r2SCAN gives GaAl₂N₃ [No. 119] a cell volume of 128.9 Å³ and a number of formula units Z of 2.
MACE-MPA-0 (machine-learned potential) predicts that RbCeOSe [No. 25] has a conventional cell volume of 133.8 Å³, a number of formula units Z of 1 and a volume per atom of 33.45 Å³.
PET-OMat-S (machine-learned potential) gives AgBiS₂ [No. 166] a volume of the conventional unit cell (hexagonal axes, Z = 3) of 353.3 Å³.
r2SCAN predicts that Mn2GaAl [I4/mmm] has a volume of the unit cell of 112.0 Å³ and a number of formula units Z of 2.
r2SCAN predicts that HfZrGe₂O₈ [No. 47] has a unit cell volume (12 atoms) of 134.0 Å³.
PBEsol gives Fe4SiGe3 [Im-3m] a unit cell volume of 180.8 Å³, a number of formula units Z of 2 and a volume per atom of 11.30 Å³.
PBEsol predicts that As₂CoNiO₆ [No. 99] has a unit cell volume of 105.3 Å³, a number of formula units Z of 1 and a volume per atom of 10.53 Å³.
PET-OMat-S (machine-learned potential) gives 24R-ZnS a cell volume V (hexagonal axes, Z = 24) of 970.1 Å³.
PBE+U predicts that SrPbTi2O6 [P4mm] (remark: doubtful) has a cell volume V of 126.3 Å³ and a number of formula units Z of 1.
PET-OMat-S (machine-learned potential) gives V3NbC4 [Cmmm] a unit-cell volume (16 atoms) of 154.5 Å³.
PET-OMAD-S (machine-learned potential) gives CdZnSe₂ [No. 160] a unit cell volume (hexagonal axes, 12 atoms) of 302.3 Å³.
r2SCAN predicts that Y₂Pt₂Bi [No. 127] has a volume of the conventional unit cell of 227.6 Å³ and a number of formula units Z of 2.
PBE gives FeIr6Pt [P4/mmm] a unit cell volume (8 atoms) of 114.8 Å³.
r2SCAN predicts that Y₁₁Co₄Ga₉ [No. 65] has a cell volume (48 atoms) of 1006 Å³ and a volume per atom of 20.96 Å³.
r2SCAN gives RuO3 [P6322] a unit cell volume of 83.76 Å³, a number of formula units Z of 2 and a volume per atom of 10.47 Å³.
HISS predicts that Mg₅S₄Te [No. 119] has a unit-cell volume of 488.7 Å³ and a number of formula units Z of 2.
EAM (force field) gives Pt₂NiCuAl₆ [No. 38] a cell volume V (Z = 2) of 301.5 Å³ and a volume per atom of 15.08 Å³.
PBE gives In₃PAs₂ [No. 156] a unit cell volume (Z = 1) of 170.2 Å³.
AM05 predicts that Li₂YBiTe₄ [No. 10] has a cell volume (8 atoms) of 227.6 Å³ and a volume per atom of 28.46 Å³.
PBEsol gives CdZnPb₂Sb₄ [No. 82] a cell volume V of 544.8 Å³, a number of atoms in the cell of 16 and a volume per atom of 34.05 Å³.
PBEsol gives YB5C [P4mm] a unit cell volume (7 atoms) of 65.59 Å³.
r2SCAN gives LaMg₁₂ [No. 139] a volume of the conventional unit cell (26 atoms) of 629.2 Å³.
MACE-MPA-0 (machine-learned potential) predicts that AgInSeTe [No. 160] has a unit cell volume (hexagonal axes) of 386.9 Å³ and a number of formula units Z of 3.
BEEF-vdW gives CaPd₂AgZn₂ [No. 164] a volume of the conventional unit cell (6 atoms) of 115.5 Å³ and a volume per atom of 19.26 Å³.
MACE-MPA-0 (machine-learned potential) gives CoNiGeSi [No. 26] a cell volume V (8 atoms) of 101.3 Å³.
r2SCAN gives Ir4Ga8B [I41/acd] a volume of the unit cell (Z = 8) of 1535 Å³.
PBEsol predicts that hcp Fe [No. 194] (remark: doubtful) has a unit-cell volume (2 atoms) of 19.73 Å³.
rVV10 gives BiGe₂GaSe₅ [No. 156] a unit cell volume (Z = 1) of 226.2 Å³.
PBE gives TaNbBN [No. 63] a unit cell volume of 177.3 Å³ and a number of formula units Z of 4.
SevenNet-l3i5 (machine-learned potential) gives HfSiC₂ [No. 156] a unit cell volume (16 atoms) of 212.6 Å³.
r2SCAN predicts that Ga₄AlP₅ [No. 119] has a volume of the unit cell (20 atoms) of 406.4 Å³.
MACE-MPA-0 (machine-learned potential) predicts that HfSi₃O₈ [No. 160] has a unit cell volume (hexagonal axes, 36 atoms) of 720.7 Å³.